Computed values

Crystal	Symmetry	Theory	Shear modulus G [GPa]	E [GPa]	Poisson coefficient	Density ρ [g/cm³]	Hydrostatic bulk modulus [GPa]	A_U
C26H46Si2	P-1, #2	r²SCAN+rVV10	5.9	15.0	0.27	1.11	10.2	1.4